Q: What does DFT (r2SCAN) give for a (001) slab of TaNb2B4 in Immm (remark: on (001), O nearest to Nb, H to B)?
A: The H2O dissociation barrier relative to the adsorbed molecule at the r2SCAN level is 0.07 eV and the r2SCAN saddle-point energy for H2O dissociation is -0.808 eV.

Task: estimate the DFT (r2SCAN) result for the (100) surface of Hf3Ge2 in P4/mbm (remark: on (100), next to Hf).
Answer: H2O dissociation barrier relative to the adsorbed molecule at the r2SCAN level 0.06 eV, r2SCAN saddle-point energy for H2O dissociation -1.074 eV and E_ads(dissociated H2O, adjacent fragments, r2SCAN) -3.39 eV

Q: What does DFT (r2SCAN) give for a (0001) slab of Ta6Au2C3 in R-3m (remark: on (0001), next to Au)?
A: The H2O dissociation barrier relative to the adsorbed molecule at the r2SCAN level is 1.70 eV, the r2SCAN H2O(g) dissociative chemisorption barrier is 1.45 eV, the E_ads(dissociated H2O, adjacent fragments, r2SCAN) is 1.09 eV and the r2SCAN saddle-point energy for H2O dissociation is 1.45 eV.